Within MACE-MPA-0 (machine-learned potential), Na2CoGaO4 in P-3m1 is found to have a volume of the conventional unit cell of 84.37 Å³, a number of formula units Z of 1 and a volume per atom of 10.55 Å³. Mn3NiAl4 in Pmmm was studied in r²SCAN, where its conventional cell volume (8 atoms) equals 106.2 Å³. Within Vashishta (force field), indium phosphide in P42/mnm is found to have a cell volume V (8 atoms) of 220.4 Å³ and a volume per atom of 27.56 Å³. cubic cadmium telluride was studied in PET-OMAD-S (machine-learned potential), where its unit cell volume equals 274.1 Å³ and its number of atoms in the cell equals 8.